DFT results

Ba2In2Sb3 (space group C2/m) was studied in DFT-r2SCAN, where its net magnetic moment equals 0.00 μB/formula unit.
strontium bromoiodide (SrIBr) (space group P-3m1, No. 164) was studied in DFT-r2SCAN, where its net magnetic moment equals 0.00 μB/formula unit.
Within DFT-r2SCAN, Ti2Ga (space group P6_3/mmc, No. 194) is found to have a net magnetic moment of 0.74 μB/formula unit.
Within DFT-HSE06, TbCu3S3 (space group R-3, No. 148) (remark: 4f moments left out) is found to have a net magnetic moment of 0.00 μB/formula unit.
Within DFT (LDA), Fe3InCd2 (space group P4/mmm, No. 123) (remark: another spin order may be lower) is found to have a net magnetic moment of 6.75 μB/formula unit.
Ru6CoRh (space group Pm-3, No. 200) was studied in DFT-r2SCAN (remark: doubtful; another spin order may be lower), where its net magnetic moment equals 0.87 μB/formula unit.
CrMnFeNi5 (space group Immm) was studied in DFT-PBEsol (remark: doubtful; another spin order may be lower), where its net magnetic moment equals 5.56 μB/formula unit.
Co2NiAg3 (space group P3m1, No. 156) was studied in TPSS (remark: another spin order may be lower), where its net magnetic moment equals 4.13 μB/formula unit.
C15 HfCo2 (space group Fd-3m) was studied in rVV10, where its net magnetic moment equals 0.00 μB/formula unit.
pyrochlore Lu2V2O7 was studied in r2SCAN+D3(BJ), where its net magnetic moment equals 2.00 μB/formula unit.
Within DFT-PBEsol, NaV2O5 (space group Pmmn) (remark: other calculations of this phase find no net moment) is found to have a net magnetic moment of 1.00 μB/formula unit.
Within PBEsol+SOC, Fe2PdNi2 (space group P4/mbm, No. 127) (remark: another spin order may be lower) is found to have a net magnetic moment of 7.33 μB/formula unit.
NiCu3 (space group R-3m, No. 166) was studied in DFT-PBE, where its net magnetic moment equals 0.17 μB/formula unit.
FeSnF6 (space group R-3, No. 148) was studied in r2SCAN+SOC (remark: other calculations of this phase find no net moment), where its net magnetic moment equals 4.00 μB/formula unit.
Within SCAN, Ti2YScO6 (space group P3m1, No. 156) (remark: another spin order may be lower) is found to have a net magnetic moment of 2.0 μB/formula unit.
Within DFT-PBE, TiCrN2 (space group P4/mmm, No. 123) (remark: other calculations of this phase find no net moment) is found to have a net magnetic moment of 2.44 μB/formula unit.